We ran DFT (r2SCAN) on copper niobium oxide (Cu<sub>3</sub>Nb<sub>2</sub>O<sub>8</sub>) (space group P-1) and found that its bulk modulus is 118 GPa.
When an amorphous Ca<sub>0.7</sub>Ti<sub>0.3</sub>O<sub>0.79</sub>N<sub>0.34</sub>/GaN stack is calculated with r2SCAN with hybrid band edges (remark: a learned potential made the glass; this method failed a lab check: barrier for electrons), the electron barrier is 1.096 eV.
When scandium aluminum oxide (Sc<sub>3</sub>AlO<sub>6</sub>) (space group Ia-3) is calculated with DFT (r2SCAN), the hole self-trapping energy is 0.483 eV and the depth of the self-trapped hole's level is 1.57 eV.
We ran DFT (r2SCAN) on a (10-11)-oriented surface of titanium molybdenum carbide (Ti<sub>3</sub>Mo<sub>4</sub>C<sub>7</sub>) (space group R-3m) and found that its surface energy is 3.0 J/m².
When potassium copper oxide (KCuO) (space group I4/mmm) is calculated with DFT (r2SCAN), the rms displacement at 298 K (K, c) is 0.126 Å, the rms displacement at 298 K (K, perpendicular to c) is 0.133 Å, the rms displacement at 298 K (Cu, c) is 0.128 Å, the rms displacement at 298 K (Cu, perpendicular to c) is 0.112 Å, the rms displacement at 298 K (O, c) is 0.142 Å and the rms displacement at 298 K (O, perpendicular to c) is 0.113 Å.
When intermetallic Nb<sub>6</sub>NiPd (space group I4/mmm) is calculated with DFT (r2SCAN), the mean Bader charge (Nb) is 0.36 e, the mean Bader charge (Ni) is -0.89 e and the mean Bader charge (Pd) is -1.27 e.
When Hg<sub>i</sub> in mercury zinc selenide (HgZnSe<sub>2</sub>) (space group I-42d) (under the most favorable growth conditions for the defect) is calculated with r2SCAN+rVV10 with HSE06 band edges (remark: further charges may be stable), the formation energy with Fermi level at valence band top (charge +2) is 0.43 eV, the formation energy with Fermi level at valence band top (charge +1) is 1.41 eV and the formation energy with Fermi level at valence band top (charge 0) is 2.41 eV.
We ran DFT (r2SCAN) on chromium manganese silicide (CrMn<sub>2</sub>Si) (space group P4/mmm) and found that its lowest optical phonon at the zone centre (negative if imaginary) is 180.7 cm⁻¹.